Simulation summary

r²SCAN predicts that YScCF2 (space group P3m1) has a largest thickness-shear coupling k² of 3.0 %, a largest thin-film piezoelectric coefficient e31,f of 1.26 C/m² and a maximum energy harvesting figure of merit of 5.5 GPa.
r²SCAN predicts that Cu2InGe (space group P21/m) has a single-crystal elastic constant C44 of 47.3 GPa, a single-crystal elastic constant C55 of 14.9 GPa, a single-crystal elastic constant C66 of 61.7 GPa, a single-crystal elastic constant C15 of 2.2 GPa, a single-crystal elastic constant C25 of -5.2 GPa and a single-crystal elastic constant C35 of -20.5 GPa.
r²SCAN gives the (102) surface of zinc tetracyanoplatinate (space group P4_2/mcm) (CN-terminated, with CN and ZnPt beneath, from the bulk band edges) a surface ionisation energy of 7.57 eV.
HSE06 predicts that substitutional Pb on the In site in In2GaAsSb2 (space group I-4m2) (1 out of 10) (remark: doubtful) has an energy of substitution of 1.28 eV.
r2SCAN+rVV10 predicts that CsCdNpTe3 (space group Cmcm) has a net magnetization of 0.20 T.
r²SCAN predicts that AgTiWO6 (space group C2/c) has a mean atomic volume of 12.1 Å³/atom.
r²SCAN predicts that CaIr4B4 (space group P42/nmc) has a calcium electric field gradient (Vzz) of -3.10 ×10²¹ V/m², a calcium electric field gradient (EFG) asymmetry parameter of 0.00, a magnitude of e²qQ/h at the Ca site of 3.06 MHz, a highest NQR transition frequency for Ca of 0.655 MHz and a boron electric field gradient (Vzz) of 0.52 ×10²¹ V/m².
r²SCAN gives CaAl2Se4 (space group Cccm) a lowest zone-center optical phonon frequency (negative if imaginary) of 42.32 cm-1.